| crystal | space group | system | theory | median group velocity of heat-carrying phonons along the direction of lowest thermal conductivity [km s⁻¹] | median relaxation time τ of the heat carriers in the most thermally resistive direction [ps] |
|---|---|---|---|---|---|
| monoclinic Cu2 Nd4 O7 | C2/m | for T = 300 K | r2SCAN meta-GGA | 1.6 | 3.8 |